Cu1 La2 Pd1 in #123
functional: PBEsol
E<sub>f</sub>: -0.38 eV atom⁻¹

Bi1 Dy1 Na2 S4 in #10
functional: r2SCAN
E<sub>f</sub>: -1.51 eV atom⁻¹